First-principles data

GaNbO3 (C2/m) was studied in HSE06 hybrid DFT, where its average volume per atom equals 17.5 Å3/atom.
Within DFT-LDA, zinc-blende cadmium selenide (under uniaxial strain of -3% in the [110] direction) is found to have an energy difference ΔE with respect to the unstrained lattice of 3.760 meV per atom and a uniaxial stress (tension positive) of -1.449 GPa.
Sr2HfO4 (P42/ncm) (at 300 K) was studied in r2SCAN meta-GGA, where its phonon frequency at 50% of cumulative κ_lat (grain size 100 nm) equals 73 cm-1 and its phonon frequency at 90% of cumulative κ_lat (grain size 100 nm) equals 337 cm-1.
Within r2SCAN meta-GGA, hexagonal Pb₃CrLa₅ (P6̄2m) is found to have a K_0 of 48 GPa.
Within r2SCAN meta-GGA, cubic Zn₄Li₃RbF₁₂ (Im3̄) is found to have a m_e* (DOS) of 0.53 m₀, an effective density of states at the conduction band edge at 300 K of 9.7e+18 per cm³, a gap to the next-higher conduction band of 3.88 eV, an effective mass of a hole (m*_h) of 2.2 m₀, a hole DOS mass m_dh of 7.0 m₀ and an effective valence band density of states (300 K) of 4.6e+20 per cm³.
Within r2SCAN meta-GGA, orthorhombic SrC₈ (Fddd) is found to have a D(E_F) of 0.19 per eV per atom.
orthorhombic Sc₂B₃C (Imm2) was studied in r2SCAN meta-GGA, where its lowest Γ-point phonon frequency excluding acoustic modes (imaginary reported as negative) equals 287.4 cm-1.
Sm on Ba's site in rock-salt BaTe (Fm-3m) was studied in r2SCAN+rVV10 with HSE06 band edges (remark: 4f levels left out), where its (0/+1) donor level above the valence band equals 2.26 eV and its (0/+1) donor level below the conduction band equals 0.04 eV.
tetragonal Cd₂OSe (I4̄2d) was studied in DFT (PBEsol), where its lowest Γ-point phonon frequency excluding acoustic modes (imaginary reported as negative) equals 44.57 cm-1.
Within r2SCAN meta-GGA, V13Fe3 (Amm2) is found to have an average Bader charge of V of 0.27 e and an average Bader charge of Fe of -1.18 e.
orthorhombic PtCo₅Hf₆ (Cmmm) was studied in r2SCAN meta-GGA, where its Pt magnetic moment equals 0.15 Bohr magnetons.
BaCe2Se3 (P-3m1) was studied in r2SCAN+rVV10, where its centroid of the occupied Se 4p PDOS (E_F = 0) equals -4.17 eV.